DFT results

Task: estimate the DFT-PBE result for Rh₃Ga (No. 194).
Answer: cell volume V (8 atoms) 113.2 Å³

Task: estimate the PET-MAD-S 1.6 (machine-learned potential) result for CuAu-ordered InGaSb₂.
Answer: cell volume V 127.7 Å³ and number of formula units Z 1

Q: What does DFT-HSE06 give for Cu5SiO4 (P21/c)?
A: The cell volume V is 464.0 Å³ and the number of formula units Z is 4.

Q: What does DFT-PBEsol give for LiGeBr₃ (No. 148)?
A: The cell volume V (hexagonal axes) is 776.1 Å³, the number of atoms in the cell is 30 and the volume per atom is 25.87 Å³.